PET-OMAD-S (machine-learned potential) predicts that SnPb3Se4 (Pm-3m, No. 221) (remark: doubtful: the cell and its end members may not have kept one structure) has an energy of mixing from PbSe and SnSe in the Fm-3m structure of 2.930 meV/atom.